Simulation summary

DFT-r2SCAN run on YZr2Ni9 [P4/mmm] finished: mean Bader charge (Y) = 1.50 e, mean Bader charge (Zr) = 1.56 e, mean Bader charge (Ni) = -0.51 e
r2SCAN+U run on orthorhombic langbeinite-type K2Co2(SO4)3 finished: mean Bader charge (K) = 0.90 e, mean Bader charge (Co) = 1.55 e, mean Bader charge (S) = 4.10 e, mean Bader charge (O) = -1.43 e
DFT-r2SCAN run on RuAsP [Pmn21] finished: mean Bader charge (Ru) = 0.11 e, mean Bader charge (As) = 0.01 e, mean Bader charge (P) = -0.12 e
DFT-r2SCAN run on Sr4Au9In13 [P-6m2] finished: mean Bader charge (Sr) = 1.44 e, mean Bader charge (Au) = -1.17 e, mean Bader charge (In) = 0.37 e
r2SCAN+rVV10 run on C8H8O14P2Sn4 [P21/c, no. 14] finished: mean Bader charge (Sn) = 1.49 e, mean Bader charge (H) = 0.06 e, mean Bader charge (C) = 0.69 e, mean Bader charge (P) = 3.67 e, mean Bader charge (O) = -1.38 e
DFT-r2SCAN run on LaAuAl2 [Cmcm, no. 63] finished: mean Bader charge (La) = 1.35 e, mean Bader charge (Au) = -2.51 e, mean Bader charge (Al) = 0.58 e
r2SCAN+rVV10 run on As2Se2S [C2/m, no. 12] finished: mean Bader charge (As) = 0.71 e, mean Bader charge (Se) = -0.37 e, mean Bader charge (S) = -0.67 e
DFT-r2SCAN run on LaNiPtGa2 [P4/nmm] finished: mean Bader charge (La) = 1.62 e, mean Bader charge (Ni) = -0.53 e, mean Bader charge (Pt) = -1.51 e, mean Bader charge (Ga) = 0.21 e
r2SCAN+rVV10 run on FrGdSe4 [P4/nbm, no. 125] finished: mean Bader charge (Fr) = 0.80 e, mean Bader charge (Gd) = 1.83 e, mean Bader charge (Se) = -0.66 e
DFT-r2SCAN run on Ag3Bi3SnS8 [R-3m, no. 166] finished: mean Bader charge (Ag) = 0.51 e, mean Bader charge (Bi) = 1.33 e, mean Bader charge (Sn) = 1.68 e, mean Bader charge (S) = -0.90 e
DFT-r2SCAN run on CaTa4Se8 [R-3m] finished: mean Bader charge (Ca) = 1.51 e, mean Bader charge (Ta) = 1.65 e, mean Bader charge (Se) = -1.01 e
DFT-r2SCAN run on CaRhGa [Pnma, no. 62] finished: mean Bader charge (Ca) = 1.35 e, mean Bader charge (Rh) = -1.24 e, mean Bader charge (Ga) = -0.10 e